DFT results

r²SCAN+U+rVV10 run on Cs₃Mo₂Br₉ in P6₃/mmc finished: vibrational free energy (50 K) = 17 meV/atom, vibrational free energy (100 K) = 9 meV/atom, vibrational free energy (200 K) = -23 meV/atom, vibrational free energy (298 K) = -67 meV/atom, vibrational free energy (600 K) = -245 meV/atom, vibrational free energy (1000 K) = -540 meV/atom
r²SCAN run on AlTiTaN₄ in C2/m finished: energy of formation = -1.44 eV/atom
HSE06 run on AgScSnS3 in Pnma finished: computed band gap = 2.03 eV
r²SCAN+rVV10 run on Tl₅At₂Cl₃ in C2/m finished: mean Bader charge (Tl) = 0.64 e, mean Bader charge (At) = -0.53 e, mean Bader charge (Cl) = -0.72 e
r²SCAN+rVV10 run on Ba₃RhBi in Pm-3m finished: states at Fermi level with spin-orbit coupling = 0.21 per eV per atom
r²SCAN run on ErRh₃B₂ in P6/mmm finished: plasma frequency = 4.98 eV, rms Fermi velocity = 5.94 ×10⁵ m/s, resistivity times mean free path = 12.5 ×10⁻¹⁶ Ω m², lowest plasma frequency = 2.87 eV, highest plasma frequency = 7.61 eV, resistivity times mean free path along best axis = 5.72 ×10⁻¹⁶ Ω m²
r²SCAN run on NbNi₃Se₄ in P-43m finished: bulk over shear modulus = 2.26, longitudinal sound speed = 3.49 km/s, transverse sound speed = 1.84 km/s, mean sound speed = 2.06 km/s, Debye temperature = 222 K, minimum lattice thermal conductivity = 0.52 W/(m K)
r²SCAN+rVV10 run on BaSr2CdBr8 in P2/m finished: energy above hull = 89 meV/atom, cohesive energy = 3.63 eV/atom, density = 4.10 g/cm³
r²SCAN+D3(BJ)-ATM run on Sr₄HfTi₃O₁₁ in Pm finished: density of states within about 0.4 eV of the Fermi level = 0.214 states/eV per atom, spin polarisation near the Fermi level = 46.95 %, largest spin moment on one atom = 0.471 μB
r²SCAN run on Pb₂Te₂O₇ in Cm finished: computed band gap = 2.69 eV
PBEsol run on Na₂SnBr₄ in Cmmm finished: elastic Debye temperature = 150.7 K
r²SCAN+SOC run on Ca₂ZnSb₂ in C2/m, +2% biaxial strain in the (010) plane (remark: doubtful: the gap is so narrow that the bands may be crossed or inverted) finished: computed smallest direct gap = 0.201 eV